- tetragonal Ti3PdAl4 [P4/mmm, #123]: r2SCAN meta-GGA root-mean-square Fermi velocity 3.92 10⁵ m/s, plasma frequency along a 4.04 eV, plasma frequency along b 4.04 eV, plasma frequency along c 3.70 eV